Simulation summary

| Compound | Space group | Case | Functional | Remark | Result |
|---|---|---|---|---|---|
| tetragonal MgF₂ | - | hole self-trapping | r2SCAN | - | trapping energy 1.42 eV; level above valence band 3.50 eV; distortion energy 2.08 eV; hopping barrier 0.06 eV |
| BiSe2 | C2/m | self-trapped hole | r²SCAN+rVV10 | no self-trapped carrier was found | trapping energy 0.00 eV |
| CuIn3P2Te2 | P-4m2 | self-trapped electron | r²SCAN+rVV10 | no self-trapped carrier was found | trapping energy 0.00 eV |
| LaKS₂ | R3̄m | small electron polaron | r²SCAN+rVV10 | no self-trapped carrier was found | trapping energy 0.00 eV |
| ScVTe2O8 | P21/c | self-trapped hole | r²SCAN+rVV10 | - | trapping energy 0.57 eV; level above valence band 1.49 eV; distortion energy 0.92 eV; hopping barrier 0.15 eV |
| SrSeO3 | P21/m | self-trapped electron | r2SCAN | - | trapping energy 0.86 eV; level below conduction band 2.24 eV; distortion energy 1.38 eV |
| AlCa₃P₃ | Pnma | hole self-trapping | r2SCAN | no self-trapped carrier was found | trapping energy 0.00 eV |
| CaFe2O4-type Al₂MgO₄ | - | hole self-trapping | r2SCAN | - | trapping energy 1.00 eV; level above valence band 2.90 eV; distortion energy 1.90 eV |
| ScAlN2 | Pmc21 | self-trapped hole | r2SCAN | no self-trapped carrier was found | trapping energy 0.00 eV |
| GaS | P6̄m2 | small electron polaron | r²SCAN+rVV10 | no self-trapped carrier was found | trapping energy 0.00 eV |
| ordered WSe₀.₅S₁.₅ | Pm | hole self-trapping | r²SCAN+rVV10 | no self-trapped carrier was found | trapping energy 0.00 eV |
| WMoO6 | Amm2 | self-trapped electron | r2SCAN | no self-trapped carrier was found | trapping energy 0.00 eV |
| ilmenite-type MgGeO₃ | R3̄ | hole self-trapping | r2SCAN | - | trapping energy 0.81 eV; level above valence band 2.16 eV; distortion energy 1.35 eV |
| olivine Mg₂GeO₄ | - | small electron polaron | r2SCAN | no self-trapped carrier was found | trapping energy 0.00 eV |
| BaTe₃ | P4̄2₁m | hole self-trapping | r²SCAN+rVV10 | no self-trapped carrier was found | trapping energy 0.00 eV |
| Ca3Ga2P4 | C2/c | self-trapped electron | r2SCAN | no self-trapped carrier was found | trapping energy 0.00 eV |